Computed values

Crystal  Symmetry  Case  Theory  Result
intermetallic Zr2CuAu  Pmma  -  r2SCAN  absorption of a small sphere in water (400 to 700 nm) 11 μm²/μm³; absorption of a small sphere in water (700 to 1350 nm) 4.7 μm²/μm³
ordered Mg2Ge0.5Sn0.5  R-3m  -  PBEsol  shear modulus (Hill average) 31.81 GPa; Young's modulus (Hill average) 78.14 GPa; elastic constant C11 86.57 GPa; elastic constant C12 30.78 GPa; elastic constant C13 25.12 GPa; elastic constant C33 96.11 GPa
CaAuSn2  Cmcm  -  r2SCAN  theoretical band gap with spin-orbit coupling 0.00 eV
intermetallic Ca2Au2In3  C2/m  -  r2SCAN  states at Fermi level with spin-orbit coupling 0.49 per eV per atom
strontium magnesium copper hydride SrMgCu2H6  C2/c  -  r2SCAN  mean Bader basin volume (Sr) 17.9 Å³; mean Bader basin volume (Mg) 5.9 Å³; mean Bader basin volume (Cu) 15.9 Å³; mean Bader basin volume (H) 8.5 Å³
potassium lithium uranium sulfide KLiU2S4  Cmcm  -  HSE06  theoretical least direct gap 0.68 eV
intermetallic Ag4CuAu3Bi4  I-42m  on the lattice of Ag4CuAu3Sb4  r2SCAN  density of states within about 0.4 eV of the Fermi level 0.294 states/eV per atom
intermetallic Mg3NiRh2Zn3  P-62m  -  r2SCAN  quadrupole coupling size (Zn) 13.0 MHz; highest NQR line (Zn) 3.68 MHz